Computed values

At the rev-vdW-DF2 level, GaYO$_2$S [P4mm, no. 99] shows a unit-cell volume (Z = 1) of 77.61 Å³.
At the LAK level, SnPb$_2$S$_2$Se [C2, no. 5] shows a unit-cell volume of 356.0 Å³, a number of atoms in the cell of 12 and a volume per atom of 29.67 Å³.
At the PBEsol level, Al$_6$NiCoTa$_4$ [P2/m, no. 10] shows a unit-cell volume of 173.5 Å³, a number of atoms in the cell of 12 and a volume per atom of 14.46 Å³.
According to PBEsol+D3(BJ), In3TeS2 [C2/m] has a unit-cell volume (Z = 4) of 678.3 Å³.